DFT results

According to HSE06+D3, a sheet of GaSe (two layers, turned 180°, Se over Se) has a theoretical E_gap of 2.45 eV.
At the r2SCAN level, the covellite copper monosulfide (0001) surface shows a surface energy γ of 0.46 J/m^2.
According to r2SCAN, Sc6NiGa5 in Cmmm has a Sc–Ni nearest-neighbor distance of 2.81 angstrom and a Sc–Ga nearest-neighbor distance of 2.82 angstrom.
According to PBEsol+DMFT at 600 K with a fixed double counting, triclinic Fe₄Al₂GeSi in P1, no. 1 (double counting: fixed, bands: pbesol, kelvin: 600) has a share of the density of states projected onto magnetic ions at the poorer gap edge in dynamical mean-field theory (0 if there is no gap or a wide band sets it) of 0.00 %.